{"formula": "monolayer BiOBr on Mo(110)", "xc": "r2SCAN+rVV10", "unrelaxed work of adhesion [J m-2]": 0.695, "height of the monolayer above the substrate surface [Å]": 2.581, "work function Φ of the contact [eV]": 4.797, "vacuum level shift on adding the 2D layer [eV]": -0.583}
{"formula": "NbSe2/ML SnS junction", "xc": "r2SCAN+rVV10", "unrelaxed work of adhesion [J m-2]": 0.418, "height of the monolayer above the substrate surface [Å]": 3.021, "work function Φ of the contact [eV]": 5.756, "vacuum level shift on adding the 2D layer [eV]": -0.815}
{"formula": "monolayer PtSe2 on Ca2N", "xc": "r2SCAN+rVV10", "remark": "the sheet didn't stay whole", "unrelaxed work of adhesion [J m-2]": 2.080, "height of the monolayer above the substrate surface [Å]": 2.442, "work function Φ of the contact [eV]": 3.592, "vacuum level shift on adding the 2D layer [eV]": 1.149}
{"formula": "Ti(0001)/ML BiOI junction", "xc": "r2SCAN+rVV10", "unrelaxed work of adhesion [J m-2]": 1.09, "height of the monolayer above the substrate surface [Å]": 2.46, "work function Φ of the contact [eV]": 4.63, "vacuum level shift on adding the 2D layer [eV]": -0.457}
{"formula": "monolayer ZrS2 on IrTe2", "xc": "r2SCAN+rVV10", "unrelaxed work of adhesion [J m-2]": 0.278, "height of the monolayer above the substrate surface [Å]": 3.328, "work function Φ of the contact [eV]": 5.123}
{"formula": "NiTe2/ML MoTe2 junction", "xc": "r2SCAN+rVV10", "unrelaxed work of adhesion [J m-2]": 0.306, "height of the monolayer above the substrate surface [Å]": 3.64, "work function Φ of the contact [eV]": 4.663, "vacuum level shift on adding the 2D layer [eV]": -0.231}
{"formula": "monolayer Sb2Te3 on Sb(01-12)", "xc": "r2SCAN+rVV10", "unrelaxed work of adhesion [J m-2]": 0.364, "work function Φ of the contact [eV]": 4.228, "vacuum level shift on adding the 2D layer [eV]": 0.066}
{"formula": "Sb(0001)/ML GeSe junction", "xc": "r2SCAN+rVV10", "unrelaxed work of adhesion [J m-2]": 0.344, "height of the monolayer above the substrate surface [Å]": 3.246, "work function Φ of the contact [eV]": 4.250, "vacuum level shift on adding the 2D layer [eV]": 0.084}
{"formula": "Mg(0001)/ML MoTe2 junction", "xc": "r2SCAN+rVV10", "unrelaxed work of adhesion [J m-2]": 0.371, "height of the monolayer above the substrate surface [Å]": 3.11, "work function Φ of the contact [eV]": 3.94, "vacuum level shift on adding the 2D layer [eV]": 0.236}
{"formula": "AuAl2(111)/ML SnO junction", "xc": "r2SCAN+rVV10", "remark": "the sheet didn't stay whole", "unrelaxed work of adhesion [J m-2]": 0.916, "height of the monolayer above the substrate surface [Å]": 2.588, "work function Φ of the contact [eV]": 4.473}
{"formula": "Co(0001)/ML MoSi2N4 junction", "xc": "r2SCAN+rVV10", "unrelaxed work of adhesion [J m-2]": 0.468, "height of the monolayer above the substrate surface [Å]": 3.09, "work function Φ of the contact [eV]": 5.018, "vacuum level shift on adding the 2D layer [eV]": -1.142}
{"formula": "monolayer MoTe2 on Zr(0001)", "xc": "r2SCAN+rVV10", "unrelaxed work of adhesion [J m-2]": 1.557, "height of the monolayer above the substrate surface [Å]": 2.668, "work function Φ of the contact [eV]": 4.322, "vacuum level shift on adding the 2D layer [eV]": -0.081}